Formula; Symmetry; Functional; C_V at 50 K [J/(mol K)]; C_V at 100 K [J/(mol K)]; C_V at 200 K [J/(mol K)]; C_V at 298 K [J/(mol K)]; C_V at 600 K [J/(mol K)]; C_V at 1000 K [J/(mol K)]
AuFNi; #31; r2SCAN; 23.4; 44.7; 62.4; 68.4; 73.2; 74.1